Simulation summary

At the r2SCAN meta-GGA level, LaPtCuAl2 (P4/nmm) shows a volume-normalized absorption cross section of a small nanosphere in water (400–700 nm) of 27 μm²/μm³ and a volume-normalized absorption cross section of a small nanosphere in water (700–1350 nm) of 4.8 μm²/μm³.
According to r2SCAN meta-GGA, ThTaN3 (Cmcm) has a K_0 of 242 GPa.
At the PBEsol + SOC level, HfB12 (Fm-3m) shows a room-temperature resistivity of 20.0 micro-ohm cm.
According to r2SCAN+rVV10, C4H8Cl2NpO3 (C2/c) has an elastic modulus c11 of 24.7 GPa, an elastic modulus c12 of 5.4 GPa, an elastic modulus c13 of 8.9 GPa, an elastic modulus c22 of 32.1 GPa, an elastic modulus c23 of 14.2 GPa and an elastic modulus c33 of 49.8 GPa.
According to r2SCAN meta-GGA, Ag4Fe2Sn2Se7S (Pm) has a largest local spin magnetic moment μ_spin of 3.384 μ_B.
At the r2SCAN+rVV10 level, SrIn2As2 (P63/mmc) shows a V_zz at the Sr nucleus of 0.42 ×10²¹ V/m², a η of the EFG at Sr of 0.00, a Sr quadrupolar coupling magnitude of 3.11 MHz, a highest Sr NQR frequency of 0.518 MHz, a V_zz at the In nucleus of -10.5 ×10²¹ V/m² and a η of the EFG at In of 0.00.
According to r2SCAN + SOC, AgCoS2 (R-3m) has an energy separation of the spin-split valence bands of 0.00 meV, a valence-band spin-splitting coefficient α of 0.00 eV Å, a conduction-band spin splitting Δ_c of 0.00 meV and a conduction-band spin-splitting coefficient α of 0.00 eV Å.
At the r2SCAN+rVV10 level, Cd3Ga2Te6 (C2) shows an energy above the convex hull of 18 meV/atom, an E_coh of 2.73 eV/atom, a ρ of 5.71 g/cm3 and a ΔH_f (incl. SOC) of -0.444 eV/atom.
At the r2SCAN with HSE06 band edges level, interstitial H in CaMg2N2 (P-3m1) (in the growth that favours it most) (remark: further charges may be stable) shows a midgap formation energy of 0.91 eV.
According to HSE06 + SOC, Zr2Ru3Sb2 (R3m) has a relaxation-time-normalized electrical conductivity of the undoped crystal parallel to the a axis at 900 K of 0.026 ×10¹⁸ per Ω m s and a ratio of c-axis electrical conductivity to relaxation time at 900 K without doping of 0.022 ×10¹⁸ per Ω m s.
At the r2SCAN + SOC level, MgAuO2 (Cmmm) (remark: The undoped crystal's own electrons and holes change the coefficient by 10 μV/K or more up to 10²⁰ per cm³ at 300 K, up to 10²⁰ at 600 K and up to 10²¹ at 900 K, and the second set's often at heavier doping and lower temperature too. Those values, of which some even have their sign reversed, hang on the overlap, and on giving electrons and holes the same relaxation time. r2SCAN can close a real gap. HSE06 gives these bands a gap of 0.37 eV) shows a Seebeck tensor component S_cc at 300 K without doping of -21 μV K⁻¹, a Seebeck tensor component S_cc at 600 K without doping of 6 μV K⁻¹ and a Seebeck tensor component S_cc at 900 K without doping of 34 μV K⁻¹.
At the HSE06 hybrid DFT level, Ta2CoAl3 (R-3m) shows a min. optical phonon freq. at Γ (imag. as negative) of 113.2 cm⁻¹.
According to HSE06+D3, ScInCl4Br2 (C2) has a Sc–neighbour distance averaged over the 6 closest atoms of 2.550 angstrom and an In–neighbour distance averaged over the 6 closest atoms of 2.581 angstrom.
According to r2SCAN with HSE06 band edges, antisite scandium on the lanthanum sublattice in La2ScAlO6 (P21/c) has a (2+/0) charge transition level above the VBM of 0.67 eV, a (2+/0) charge transition level below the CBM of 5.24 eV, a (0/-) charge transition level above the VBM of 5.31 eV, a (0/-) charge transition level below the CBM of 0.60 eV and a (-/2-) charge transition level above the VBM of 5.89 eV.
At the r2SCAN meta-GGA level, RbSr2IrO5 (Immm) shows a spacing between the uppermost valence band and the next one of like spin of 0.00 eV.
At the r2SCAN meta-GGA level, Ti12Mn12C5 (F-43m) (no spin) shows a calculated E_gap of 0.00 eV.
At the r2SCAN with hybrid band edges level, the interface between a-Nb0.9Nd0.1O2.4 and 4H-SiC (remark: a learned potential made the glass; this method failed a lab check: barrier for electrons; 4f levels left out) shows an electron injection barrier of -0.164 eV.
At the r2SCAN meta-GGA level, NaGaGeSe3S (P1) shows a static dielectric constant ε_0 of 8.3.
At the r2SCAN meta-GGA level, ZrNb2Si (Cmcm) shows a Zr 4d PDOS per atom integrated over occupied states of 3.0, a DOS-weighted average of E − E_F over occupied Zr 4d states of -1.47 eV, a Nb 4d PDOS per atom integrated over occupied states of 4.3, a DOS-weighted average of E − E_F over occupied Nb 4d states of -1.71 eV, a Si 3p PDOS per atom integrated over occupied states of 2.9 and a DOS-weighted average of E − E_F over occupied Si 3p states of -2.97 eV.
According to r2SCAN meta-GGA, Ba2Pd4In5 (Fmmm) has a reflectivity at 450 nm of 43 %, a reflectivity at 550 nm of 54 %, a reflectivity at 633 nm of 68 % and a reflectivity at 650 nm of 69 %.
According to r2SCAN meta-GGA, TbFe2Si2 (I4/mmm) has a real dielectric function ε_1(633 nm) of 1.8 and an imaginary part of the relative permittivity at 633 nm of 15.
According to r2SCAN+SOC, ThBi (Pm-3m) has a formation energy of -0.62 eV/atom.
At the r2SCAN meta-GGA level, TbTiGe (I4/mmm) shows a Tb 5d PDOS per atom integrated over occupied states of 2.2, a DOS-weighted average of E − E_F over occupied Tb 5d states of -1.84 eV, a Ti 3d PDOS per atom integrated over occupied states of 2.8, a DOS-weighted average of E − E_F over occupied Ti 3d states of -1.45 eV, a Ge 4s PDOS per atom integrated over occupied states of 1.4 and a DOS-weighted average of E − E_F over occupied Ge 4s states of -8.57 eV.
According to r2SCAN meta-GGA, SnTaF7 (P21/m) has a F 2p PDOS per atom integrated over occupied states of 5.5 and a fluorine 2p band centre (filled states only, valence band top at zero) of -3.52 eV.